Computed values

Task: estimate the r²SCAN result for the titanium oxide Ti3O in P312.
Answer: Ti 3d projected DOS at the Fermi level (states/eV per Ti atom) 0.64 and O 2p projected DOS at the Fermi level (states/eV per O atom) 0.018

Task: estimate the r²SCAN result for the Mg-Pd-Au compound MgPd5Au6 in Cmmm.
Answer: L* (CIELAB colour) 79, CIE a* 2, color parameter b* 4 and metric chroma C*ab 5

Task: estimate the WC result for the Fe-Pt-Ni compound Fe3Pt2Ni5 in P4/mmm.
Answer: net spin moment 1.17 μ_B/atom

Q: What does PBEsol give for the (100) surface of palladium gallium telluride Pd8GaTe2 in P-1 (8.1 Å thick film) (remark: doubtful: the cells may differ in a second way, such as a distortion that only some of them made, so their differences needn't come from the stated change)?
A: The surface formation energy is 1.18 J/m².

Task: estimate the r²SCAN with HSE06 band edges result for Sb_Ge in Cu2CdGeSe2S2 in C2.
Answer: (+/0) thermodynamic transition level above the valence band edge 0.79 eV, (+/0) thermodynamic transition level below the conduction band edge 0.41 eV, (0/−) thermodynamic transition level above the valence band edge 1.16 eV and (0/−) thermodynamic transition level below the conduction band edge 0.04 eV

Task: estimate the r²SCAN+rVV10 result for 119Sn Mössbauer spectroscopy of nickel tin selenide NiSnSe4 in C2/m.
Answer: isomer shift at Sn nuclei (CaSnO3 or SnO2 standard) 1.51 mm/s, tin quadrupole splitting Δ 0.21 mm/s, EFG tensor eigenvalue Vzz for Sn -2.54 ×10²¹ V/m² and EFG asymmetry (Sn) 0.32

Task: estimate the r²SCAN result for the Ti-W compound TiW3 in Immm.
Answer: cell volume per atom 15.8 Å3/atom

Q: What does r²SCAN+U give for the lanthanum titanium oxide LaTi3O6 in P21/c?
A: The formation enthalpy is -3.34 eV/atom.